Calculated properties

[r2SCAN+rVV10] C9H17NO6 in P21, neutral nitrogen vacancy, μ_N at the N-rich limit: formation energy of the unrelaxed defect = 8.72 eV, total moment difference (final − initial) = 1 Bohr magnetons
[r2SCAN+rVV10] ordered Mg0.5Hg0.5Se in P3m1, neutral magnesium vacancy, μ_Mg at the Mg-rich limit: formation energy of the unrelaxed defect = 5.30 eV, total moment difference (final − initial) = 0.0 Bohr magnetons
[r2SCAN] Ba3Ga3NbSi2O14 in P321, neutral Ga vacancy, Ga-rich: formation energy of the unrelaxed defect = 10.99 eV, total moment difference (final − initial) = 1 Bohr magnetons
[r2SCAN] GaTi6C4 in Cmcm, neutral titanium vacancy, Wyckoff position 4c at (0, 0.14, 0.25), Ti-rich limit: formation energy of the unrelaxed defect = 4.10 eV
[r2SCAN] AlZnScY in F-43m, neutral zinc vacancy, μ_Zn at the Zn-rich limit: formation energy of the unrelaxed defect = 1.47 eV, total moment difference (final − initial) = 0.0 Bohr magnetons
[r2SCAN] CuP4O11 (copper ultraphosphate) in P-1, neutral copper vacancy, under Cu-rich conditions, 2i site with fractional coordinates 0.26, 0.77, 0.98: formation energy of the unrelaxed defect = 5.88 eV, total moment difference (final − initial) = 1 Bohr magnetons
[r2SCAN] Y2GeO5 (yttrium oxyorthogermanate) in C2/c, neutral oxygen vacancy, Wyckoff position 8f (0.08, 0.5, 0.13), in the O-rich limit: formation energy of the unrelaxed defect = 5.01 eV, total moment difference (final − initial) = 0.0 Bohr magnetons
[r2SCAN] ordered Ga0.75Al0.25P in P-43m, neutral aluminum vacancy, μ_Al at the Al-rich limit: formation energy of the unrelaxed defect = 5.51 eV
[r2SCAN] Lu4Ba3O9 in R3, neutral oxygen vacancy, 9b site (0.11, 0.76, 0.47), under O-rich conditions: formation energy of the unrelaxed defect = 6.72 eV, total moment difference (final − initial) = 0.0 Bohr magnetons
[r2SCAN] FeTm3Si3 in C2/m, neutral thulium vacancy, under Tm-rich conditions, 4i site with fractional coordinates 0.25, 0, 0.23: formation energy of the unrelaxed defect = 3.64 eV, change in net magnetisation with 4f moments omitted = 0.4 Bohr magnetons
[r2SCAN+rVV10] Ag2KSbS4 in I-42m, neutral potassium vacancy, μ_K at the K-rich limit: formation energy of the unrelaxed defect = 3.53 eV
[r2SCAN] CuErBaS3 in Cmcm, neutral barium vacancy, μ_Ba at the Ba-rich limit: formation energy of the unrelaxed defect = 6.40 eV, change in net magnetisation with 4f moments omitted = 0.0 Bohr magnetons